Calculated properties

With DFT-r2SCAN, we obtain for ZrTaZn4 in F-43m a unit cell volume of 372.0 Å³ and a number of formula units Z of 4.
Calculations on IrLi2Mg in Fmmm with PET-OMAD-S (machine-learned potential) yield a unit cell volume (Z = 4) of 229.3 Å³ and a volume per atom of 14.33 Å³.
With SevenNet-0 (machine-learned potential), we obtain for AsBaCu2P in I4mm (remark: doubtful: it relaxed to a cell whose proportions differ from the given one's by over 8%) a unit cell volume (10 atoms) of 195.9 Å³.
Calculations on N4SSb2Se3 in Cm with r2SCAN+D3(BJ) yield a unit cell volume of 495.0 Å³ and a number of atoms in the cell of 20.
With DFT-PBEsol, we obtain for BiGa2Pd8 in C2/m a unit cell volume (22 atoms) of 339.6 Å³.
With PET-OMat-S (machine-learned potential), we obtain for AlAs2Hf4Zr2 in Amm2 a unit cell volume of 359.1 Å³, a number of formula units Z of 2 and a volume per atom of 19.95 Å³.
Calculations on NbPd2 in Immm with DFT (LDA) yield a unit cell volume of 89.25 Å³, a number of atoms in the cell of 6 and a volume per atom of 14.88 Å³.
Calculations on AlPd6Y12 in Im-3 with DFT-r2SCAN yield a unit cell volume of 984.2 Å³ and a number of atoms in the cell of 38.
Calculations on Bi2Sb2P3Cl3 in Cm with PET-OMAD-S (machine-learned potential) yield a unit cell volume (20 atoms) of 562.7 Å³ and a volume per atom of 28.13 Å³.
Calculations on MoSSe3W in Pmc21 with MACE-MPA-0+D3(BJ) (machine-learned potential) yield a unit cell volume (12 atoms) of 239.8 Å³.
Calculations on In5IrRh4 in P4/mmm with MACE-MPA-0 (machine-learned potential) yield a unit cell volume (Z = 1) of 170.0 Å³.
Calculations on CdMg4O5 in I-4m2 with PET-OMat-S (machine-learned potential) yield a unit cell volume of 262.6 Å³ and a number of atoms in the cell of 20.
Calculations on C2LaNaO6 in Pmc21 with r2SCAN+rVV10 yield a unit cell volume (Z = 2) of 235.6 Å³ and a volume per atom of 11.78 Å³.
With DFT-r2SCAN, we obtain for SrSc7Hf16N16 in Fmmm a unit cell volume (160 atoms) of 2299 Å³.
Calculations on Cl2INa in P63/mmc with DFT-r2SCAN yield a unit cell volume (8 atoms) of 254.9 Å³.
Calculations on AcPdBi in P63mc with DFT-r2SCAN yield a unit cell volume of 172.7 Å³ and a number of atoms in the cell of 6.